Computed values

crystal & space group & case & theory & result \\
\hline
zinc germanium dinitride & R-3m & - & PBEsol+U & hole effective mass (harmonic mean over directions) 0.670 m0 \\
strontium dioxide & C2/c & N on the O site (N_O), in equilibrium with the competing phases the host would decompose into & r2SCAN with HSE06 band edges & E_f(q = +1, EF = E_VBM) 1.28 eV; E_f(q = 0, EF = E_VBM) 2.67 eV; E_f(q = -1, EF = E_VBM) 5.78 eV \\